{"formula": "Sc3Co6Cd2In", "sg": "C2/m", "xc": "PBEsol", "Hill-averaged Poisson ratio": 0.311, "polycrystalline P-wave velocity [km/s]": 5.268, "polycrystalline transverse sound velocity [km/s]": 2.760, "Debye characteristic temperature from elastic data [K]": 379.4}
{"formula": "Nd2CdGe2", "sg": "P4/mbm", "case": "(100) face, Ge-terminated, with Nd beneath", "xc": "r2SCAN", "E_vac − EF [eV]": 3.6}
{"formula": "K2AgMnBr6", "sg": "P21/c", "xc": "r2SCAN", "average spin moment per Mn atom including induced moments [μ_B]": 3.99}
{"formula": "Ca5Ge2As6", "sg": "Pbam", "xc": "r2SCAN", "electron band mass [m_e]": 0.20}
{"formula": "ScZrBi", "sg": "I4/mmm", "xc": "HSE06", "density of electronic states g(E) within roughly 0.2 eV on either side of the Fermi level [states/eV per atom]": 0.798, "Voigt–Reuss–Hill shear modulus [GPa]": 37.13, "Young's modulus (Voigt–Reuss–Hill average) [GPa]": 96.86, "elastic stiffness c11 [GPa]": 112.0, "elastic stiffness c12 [GPa]": 70.11, "elastic stiffness c13 [GPa]": 54.11}
{"formula": "Co3MnN4", "sg": "I-42m", "xc": "r2SCAN", "hyperbolic spectral bandwidth Δ(ħω) [eV]": 0.00, "average interband contribution to Im(ε) in the 800–2500 nm range": 50}
{"formula": "Ti2NbBi", "sg": "P4/mmm", "xc": "r2SCAN", "bare intraband plasma frequency ħω_p [eV]": 3.71, "lowest principal unscreened plasma frequency [eV]": 3.63, "energy of the lowest plasmon mode [eV]": 18.39, "plasmonic quality factor −ε1/ε2 at 633 nm": 0.07, "solar energy absorption of an opaque layer [%]": 41, "light transmittance τv of a 10 nm layer [%]": 19}
{"formula": "Li2MoTe4", "sg": "I-42m", "xc": "LMBJ", "theoretical energy gap [eV]": 0.3}
{"formula": "Cs8Ga11Cl", "sg": "R-3c", "xc": "r2SCAN", "valence-band separation Ev1 − Ev2 [eV]": 0.00}
{"formula": "KNaAgBr3", "sg": "P21/m", "xc": "r2SCAN+rVV10", "theoretical direct band gap [eV]": 2.74}
{"formula": "DyTi2Ga4", "sg": "I4/mmm", "xc": "r2SCAN", "ρ × λ (worst axis) [×10⁻¹⁶ Ω m²]": 25.1}
{"formula": "Rb2LiGaSb2", "sg": "Ibam", "xc": "r2SCAN+rVV10", "energy above hull (E_hull) [meV atom⁻¹]": 0.0, "cohesion energy [eV per atom]": 2.59, "density ρ [g/cc]": 4.28, "formation energy E_f calculated with spin–orbit coupling (SOC) [eV per atom]": -0.603}
{"formula": "NbWRuCu5", "sg": "Pmm2", "xc": "MACE-MPA-0 (machine-learned potential)", "Voigt–Reuss–Hill shear modulus [GPa]": 48.84, "Young's modulus (Voigt–Reuss–Hill average) [GPa]": 133.4, "Hill-averaged Poisson ratio": 0.365, "polycrystalline P-wave velocity [km/s]": 4.674, "polycrystalline transverse sound velocity [km/s]": 2.154, "Debye characteristic temperature from elastic data [K]": 301.8}
{"formula": "CuMg3O4", "sg": "Cmmm", "xc": "r2SCAN+U", "bulk elastic modulus [GPa]": 163}
{"formula": "P4/nmm ZrSiSe (001) on a Fd-3m ZnGa2O4 (100) substrate", "xc": "r2SCAN+rVV10", "remark": "this method failed a lab check: work of separation", "W_sep [J m-2]": 0.98}
{"formula": "V2O5", "sg": "Pnma", "case": "fluorine incorporated on the oxygen sublattice, 4c site (0.29, 0.25, 0.88)", "xc": "r2SCAN+rVV10 with HSE06 band edges", "number of unpaired spins in charge state +1": 0.00, "number of unpaired spins in charge state 0": 1}